Simulation summary

When Y₆CuAg₅ (Immm) is calculated with r2SCAN, the elastic constant C11 is 115 GPa, the elastic constant C12 is 55.4 GPa, the elastic constant C13 is 46.8 GPa, the elastic constant C22 is 106 GPa, the elastic constant C23 is 55.9 GPa and the elastic constant C33 is 115 GPa.
When a substitutional Nd impurity at the Ba site (Nd_Ba) in Ba₂Sn₃O₈ (C2/m) is calculated with r²SCAN with HSE06 band edges (remark: further charges may be stable), the unpaired electron count excluding 4f shells at charge +1 is 0.00 and the unpaired electron count excluding 4f shells at charge 0 is 1.
We ran r²SCAN+rVV10 on haidingerite (CaHAsO₄·H₂O) and found that its formation enthalpy is -1.8 eV per atom. As measured, it has a formation enthalpy of -410 kcal/mol for CaHAsO4(H2O) (298 K).
We ran r2SCAN on HfRhPtPd (Pmmm) and found that its a-axis length is 3.917 Å, its b lattice parameter is 3.948 Å, its lattice parameter c is 4.029 Å, its density ρ is 15.53 g/cm³ and its average nearest-neighbor distance is 2.781 Å.
When Se vacancy in AgGaSeS (I212121) is calculated with r²SCAN with HSE06 band edges, the ZPL position for hole capture by a center of charge -1 is 1.44 eV, the Franck–Condon shift for hole capture at charge -1 is 0.25 eV, the mean energy of the phonons coupled to hole capture by a centre of charge -1 is 25 meV, the crossing-point barrier for nonradiative multiphonon hole capture by the center in charge state -1 is 1.45 eV, the photoluminescence peak energy for radiative recombination of a valence-band hole with the defect in charge state -1 is 1.20 eV and the FWHM at room temperature of the luminescence from hole capture by a centre of charge -1 is 0.28 eV.
We ran r²SCAN+rVV10 on α-Ta (110) on tetragonal CdZnTe₂ (100) [zincblende (110)] and found that its shortest distance across the interface is 2.64 Å and its interface dipole potential is 1.16 eV.
When tetragonal ditantalum silicide (101) on an ilmenite-type calcium stannate (011̄2) substrate is calculated with r²SCAN+rVV10 with HSE06 band edges (remark: this method failed a lab check: a barrier's change between two metals on one substrate), the n-type barrier height is 0.650 eV and the p-type barrier height is 4.15 eV.
When stannite copper cadmium germanium selenide is calculated with r²SCAN shifted to the HSE06 gap, the ordinary-ray index of refraction at a wavelength of 589 nm is 3.54 and the index of refraction for c-polarized light (589 nm) is 3.74.
When CuInO(PO₄) (Pnma) (at 600 K) is calculated with r2SCAN, the median group velocity vg of the heat carriers is 2.8 km s⁻¹.
We ran r²SCAN with spin–orbit coupling on potassium triselenide (Cmc2₁) and found that its r2SCAN gap with SOC is 0.93 eV.
We ran r²SCAN+rVV10 on Na₄CP₂O₇·2H₂O (P4̄) and found that its formation enthalpy is -1.8 eV per atom.
When the (1 0 0) surface of KRh₂P₂ (I4/mmm) (7.8 Å film) is calculated with HSE06 (remark: doubtful: it includes the strain energy of another functional's geometry), the surface energy per unit area is 1.1 J/m2.
When Rb₂Na₃CuAs₂ (P6₃/mmc) is calculated with r²SCAN+rVV10, the volume per atom is 29 Å3/atom.
When Sr₄OSe₃ (R3̄m) is calculated with r2SCAN, the lowest optical phonon frequency at Γ (imaginary shown as negative) is 57.16 cm⁻¹, the direction-averaged n(0) is 2.146 and the signed birefringence (nε − nω) is 0.005.
We ran r2SCAN on Hf2Mn4CuGa2C3 (Cmcm) and found that its volume per atom is 12 Å3/atom.
We ran r2SCAN on KHoP4O12 (C2/c) and found that its elastic constant C11 is 100 GPa, its elastic constant C12 is 2.6 GPa, its elastic constant C13 is 15.8 GPa, its elastic constant C22 is 68.1 GPa, its elastic constant C23 is 26.6 GPa and its elastic constant C33 is 113 GPa.